Calculated properties

1. cubic perovskite SrTiO<sub>3</sub>: HSE06 unit cell volume 59.22 Å³, number of atoms in the cell 5
2. TaNbCr3Ni (P2/m): SevenNet-l3i5 (machine-learned potential) unit cell volume (12 atoms) 164.2 Å³
3. NiSi<sub>2</sub> (Fm-3m): PBE unit cell volume 162.0 Å³, number of formula units Z 4
4. Nd<sub>6</sub>Dy<sub>9</sub>H<sub>4</sub>O<sub>15</sub>F<sub>11</sub> (Cm): r²SCAN unit cell volume 1226 Å³, number of formula units Z 2, volume per atom 13.62 Å³
5. RuAuGe2 (Pmn21): PBE unit cell volume (Z = 2) 135.9 Å³
6. NaOsO3 (P21/m): PBEsol unit cell volume (20 atoms) 216.4 Å³
7. VNiPt2 (P4/mmm): r²SCAN unit cell volume 54.48 Å³, number of formula units Z 1
8. AgAuS (Cc): r²SCAN+rVV10 unit cell volume 473.3 Å³, number of formula units Z 8, volume per atom 19.72 Å³